DFT results

When orthorhombic Fe$_3$Al$_2$Si$_4$ (023) (space group Cmcm, #63) (without spin polarization) is calculated with DFT-r2SCAN, the WF is 4.5 eV.

When the (100) surface of SrMgPt (space group Pnma) (ending in Sr over Mg) is calculated with DFT-r2SCAN, the WF is 2.5 eV.

When hexagonal TaWIr$_6$ (0001) (space group P-6m2, #187) (outermost layer TaIr$_3$, subsurface WIr$_3$) is calculated with DFT-r2SCAN, the WF is 5.4 eV.

When hexagonal Sr$_3$AuIn$_3$Ge$_2$ (10-10) (space group P-62m, #189) (19.6 Å thin film) is calculated with DFT-PBEsol, the WF is 2.8 eV.

We ran DFT-PBEsol on a 2D sheet of Ge$_4$S$_6$TeSe (remark: doubtful) and found that its WF is 5.3 eV.

We ran DFT-r2SCAN on orthorhombic W$_3$Mo (101) (space group Immm, #71) (outermost layer a half layer of Mo, subsurface W) and found that its WF is 3.8 eV.

When rhombohedral TiHf$_2$NbC$_4$ (11-20) (space group R3m, #160) (4.8 Å thin film) is calculated with DFT-PBEsol, the WF is 3.8 eV.

When the (11-20) surface of HfRhGa (space group P-62m) (ending in half a plane of Ga over 2 Hf) is calculated with DFT-r2SCAN, the WF is 3.7 eV.

We ran DFT-r2SCAN on the (011) surface of TaNb11 (space group Immm) (ending in half a plane of Nb over Nb, Nb, Nb, Nb, Nb and Ta) and found that its WF is 3.8 eV.

When pyrite-type manganese ditelluride (210) (outermost layer a half layer of Mn, subsurface Te) is calculated with r²SCAN+rVV10, the WF is 5.3 eV.

When monoclinic PdNi$_2$Sn$_4$ (001) (space group C2/m, #12) (10.1 Å thin film) is calculated with DFT-PBEsol, the WF is 4.4 eV.

When orthorhombic Tm$_6$Ni$_2$Hg (110) (space group Immm, #71) (without spin polarization) is calculated with DFT-r2SCAN, the WF is 3.4 eV.

When the (10-10) surface of InSn4 (space group P6/mmm) is calculated with DFT-PBEsol, the WF is 4.1 eV.

When a (001) thin film of LaCuIn$_2$ (film thickness ~11 Å, plane indexed on the ordered lattice, Cd replacing the outermost In atoms) is calculated with v2-sregTM, the WF is 3.9 eV.

We ran r²SCAN+rVV10 on the (130) surface of Y7HgS5 (space group Cmcm) and found that its WF is 2.9 eV.

When the (001) surface of CuV4O10 (space group C2/m) is calculated with DFT-r2SCAN, the WF is 5.2 eV.